Q: What does r²SCAN+rVV10 shifted to the HSE06 gap give for tetragonal Sr2IBrF2 [P4mm, No. 99]?
A: The RI at 589 nm (polarization ⊥ c) is 1.87 and the refractive index along the c axis at 589 nm is 1.83.

Task: estimate the r²SCAN+rVV10 shifted to the HSE06 gap result for tetragonal InPO3 [P-421c, No. 114].
Answer: RI at 589 nm (polarization ⊥ c) 2.09 and refractive index along the c axis at 589 nm 2.04

Q: What does r²SCAN shifted to the HSE06 gap + SOC give for rhombohedral CaBi2ZrO6 [R3, No. 146]?
A: The RI at 589 nm (polarization ⊥ c) is 2.39 and the refractive index along the c axis at 589 nm is 2.31.

Q: What does r²SCAN shifted to the HSE06 gap give for monoclinic RaIr4S8 [C2/m, No. 12]?
A: The refractive index for 589 nm light polarised parallel to the b-axis is 3.79, the refractive index at 7° from [001] at a wavelength of 589 nm is 3.80 and the refractive index at 589 nm nearly normal to the bc plane is 4.10.

Task: estimate the r²SCAN shifted to the HSE06 gap result for orthorhombic SrSbF5 [Pbcm, No. 57].
Answer: refractive index for 589 nm light polarised parallel to the a-axis 1.61, refractive index for 589 nm light polarised parallel to the b-axis 1.61 and refractive index along the c axis at 589 nm 1.66

Task: estimate the r²SCAN shifted to the HSE06 gap + SOC result for Na3AlBi2 [Ibam].
Answer: refractive index for 589 nm light polarised parallel to the a-axis 3.16, refractive index for 589 nm light polarised parallel to the b-axis 3.83 and refractive index along the c axis at 589 nm 3.87

Q: What does r²SCAN+rVV10 shifted to the HSE06 gap give for triclinic C6H10N4O4 [P-1, No. 2]?
A: The principal refractive index at 589 nm (32° from b) is 1.45, the refractive index at 45° from [001] at a wavelength of 589 nm is 1.71 and the refractive index n at 40° from [100] (λ = 589 nm) is 1.79.

Q: What does r²SCAN+rVV10 shifted to the HSE06 gap give for tetragonal Cs2RbSeF [P4/mmm, No. 123]?
A: The RI at 589 nm (polarization ⊥ c) is 2.01 and the refractive index along the c axis at 589 nm is 1.98.

Task: estimate the r²SCAN shifted to the HSE06 gap result for rhombohedral YSc(BO3)2 [R-3, No. 148].
Answer: RI at 589 nm (polarization ⊥ c) 1.81 and refractive index along the c axis at 589 nm 1.75

Task: estimate the r²SCAN shifted to the HSE06 gap result for monoclinic Ru(Se2O5)(SeO4) [Cc, No. 9].
Answer: refractive index at 20° from [001] at a wavelength of 589 nm 2.09, refractive index for 589 nm light polarised parallel to the b-axis 2.11 and refractive index n at 17° from [100] (λ = 589 nm) 2.27

Q: What does r²SCAN shifted to the HSE06 gap give for orthorhombic Ag2V2O7 [Fdd2, No. 43]?
A: The refractive index for 589 nm light polarised parallel to the a-axis is 4.18, the refractive index for 589 nm light polarised parallel to the b-axis is 3.60 and the refractive index along the c axis at 589 nm is 4.33.

Q: What does r²SCAN shifted to the HSE06 gap give for monoclinic CdTcO4 [C2/c, No. 15]?
A: The refractive index for 589 nm light polarised parallel to the b-axis is 2.80, the refractive index at 589 nm nearly normal to the bc plane is 2.82 and the refractive index at 5° from [001] at a wavelength of 589 nm is 3.19.

Task: estimate the r²SCAN shifted to the HSE06 gap result for trigonal Li14Mn2S9 [P-3, No. 147].
Answer: RI at 589 nm (polarization ⊥ c) 2.01 and refractive index along the c axis at 589 nm 2.00

Task: estimate the r²SCAN+rVV10 shifted to the HSE06 gap result for Mg(NH3)(H5BN)2 [P21/c].
Answer: refractive index n at 27° from [100] (λ = 589 nm) 1.59, refractive index for 589 nm light polarised parallel to the b-axis 1.60 and refractive index at 33° from [001] at a wavelength of 589 nm 1.60

Q: What does r²SCAN+rVV10 shifted to the HSE06 gap give for rhombohedral Rb3PaU3Te8 [R-3m, No. 166]?
A: The RI at 589 nm (polarization ⊥ c) is 2.14 and the refractive index along the c axis at 589 nm is 2.42.

Q: What does r²SCAN shifted to the HSE06 gap give for triclinic Gd(SeO3)F [P-1, No. 2]?
A: The refractive index n at 19° from [100] (λ = 589 nm) is 1.64, the refractive index at 7° from [001] at a wavelength of 589 nm is 1.76 and the principal refractive index at 589 nm (9° from b) is 1.81.